At the r2SCAN+rVV10 level, Ga4In10Se21 [P31c] shows a barrier to sliding of 0.39 meV/Å². At the r2SCAN+rVV10 level, InLiSeTe [Cc] shows a nearest neighbours (Li–Se) of 2.53 Å, a nearest neighbours (In–Se) of 2.61 Å and a nearest neighbours (Li–Te) of 2.75 Å. At the r2SCAN level, AlAs2Ga2InSb2 [Cm] shows a lowest optical phonon at the zone centre (negative if imaginary) of 48.62 cm⁻¹. According to r2SCAN, Ba2Cu3PdSn4 [P-4m2] has a field gradient Vzz (Ba) of 1.51 ×10²¹ V/m², a field gradient's asymmetry (Ba) of 0.38, a quadrupole coupling size (Ba) of 8.59 MHz, a highest NQR line (Ba) of 4.40 MHz, a field gradient Vzz (Pd) of 3.70 ×10²¹ V/m² and a field gradient's asymmetry (Pd) of 0.00. At the r2SCAN level, Mn3TaV2 [P4/mmm] shows an interband ε2 (0.5 eV) of 76, an interband ε2 (0.75 eV) of 54, an interband ε2 (1 eV) of 34, an interband ε2 (1.25 eV) of 32, an interband ε2 (1.5 eV) of 33 and an interband ε2 (2 eV) of 26. At the r2SCAN level, Fe8Mo3Ru [P3m1] shows a volume of 12.9 Å³ per atom. According to HSE06, Ba4F2Te3 [C2/m] has a computed least direct gap of 2.56 eV, a computed band gap with spin-orbit coupling of 2.25 eV and a computed least direct gap with spin-orbit coupling of 2.41 eV. At the r2SCAN level, PtRh2Sr6 [P-31m] shows an electrons per atom (filled shells, Rh 4d) of 9.2, a band centre from the Fermi level (filled shells, Rh 4d) of -1.39 eV, an electrons per atom (filled shells, Pt 5d) of 9.6 and a band centre from the Fermi level (filled shells, Pt 5d) of -2.69 eV. According to r2SCAN, Ag3S8Sc3Zr [R-3m] has a hole mass (in the ab plane) of 0.80 m_e and a hole mass (along c) of 0.64 m_e. At the PBEsol level, Ga3In2P5 [Imm2] (+1.6% biaxial strain in the (100) plane, other dimensions held) shows a computed smallest direct gap of 0.773 eV. Experiment gives Ga0.6In0.4P (alloy, F-43m) an optical gap of 1.85 eV (continuous film 3-3.5 nm thick on GaP(111), ion-implanted and annealed, light absorption edge extrapolation). At the r2SCAN level, Ge2SSe [Pmc2_1] shows a rms displacement along one axis (S, 0 K) of 5.5 pm, a rms displacement along one axis (S, 300 K) of 11.6 pm, a rms displacement along one axis (Ge, 0 K) of 4.9 pm, a rms displacement along one axis (Ge, 300 K) of 12.1 pm, a rms displacement along one axis (Se, 0 K) of 4.5 pm and a rms displacement along one axis (Se, 300 K) of 11.3 pm. At the r2SCAN level, AlCl4In [P2_1/c] shows an electronic permittivity by r2SCAN of 3.01. At the r2SCAN level, the germanium-carbon pair (Ge_Si–C_N) in beta-silicon nitride shows a lowest energy found relative to the nearest pair (charge -1, 3.11 Å apart) of 0.12 eV, a lowest energy found relative to the nearest pair (charge -1, 3.3 Å apart) of 0.17 eV, a lowest energy found relative to the nearest pair (charge -1, 3.38 Å apart) of 0.20 eV and a lowest energy found relative to the nearest pair (charge -1, 3.58 Å apart) of 0.22 eV. According to PBEsol, Ga3Ni2V [P4/mmm] has a density of states within about 0.4 eV of the Fermi level of 0.521 states/eV per atom and a highest zone-centre vibration of the computed cell of 313.5 cm⁻¹. According to PET-MAD-S 1.6 (machine-learned potential), CdCu2GeSSe3 [Cm] (at 3 GPa) has a lowest optical phonon at the zone centre (negative if imaginary) of 40.61 cm⁻¹. According to r2SCAN with HSE06 band edges, a boron dopant on an aluminum site (B_Al) in AlFeRhTi [F-43m] (in the growth that favours it most) has a formation energy with Fermi level in mid gap of 3.17 eV. At the r2SCAN level, Gd2Ni2In [Cmmm] shows a states at the Fermi level per eV per atom of its element (Gd 5d) of 0.58, a states at the Fermi level per eV per atom of its element (Gd 4f) of 0.034, a states at the Fermi level per eV per atom of its element (Ni 3d) of 0.43, a states at the Fermi level per eV per atom of its element (In 5s) of 0.043 and a states at the Fermi level per eV per atom of its element (In 5p) of 0.46. According to r2SCAN, AlFe14Mn [Cmmm] has a shear modulus of 62 GPa. At the r2SCAN level, Ge3LaSc [P6_3/mmc] shows a unscreened plasma energy of free electrons of 3.40 eV, a least unscreened plasma energy over polarisations of 3.18 eV, a lowest plasmon of 15.23 eV, a sunlight absorbed by an opaque piece of 48 %, a daylight through a 10 nm film of 26 % and a width of hyperbolic range of 0.00 eV. At the r2SCAN+rVV10 level, C13H8Cl2O [C2/c] shows an elastic constant (C46) of 1.4 GPa. At the r2SCAN+rVV10 level, C19H19NO [Cc] shows a distance to the next valence band of 0.02 eV. At the an optimally tuned hybrid (PBE-based) level, alpha-tantalum oxyphosphate shows a tuned share of exact exchange at short range of 25.4 % and a spread of the Wannier function that it's tuned on of 1.11 Å². At the HSE06 level, FeO6PdTe(100) surface [P4_2nm] (O-terminated, with 2 O beneath, from the bulk band edges) shows a surface electron affinity of 6.05 eV. At the PBEsol level, FH2Na3 [Immm] (at 1.5 GPa) shows a lowest optical phonon at the zone centre (negative if imaginary) of 149.9 cm⁻¹.